Calculations on orthorhombic CuAlSeTe (I212121) with DFT (LDA) yield a unit cell volume (Z = 4) of 377.1 Å³.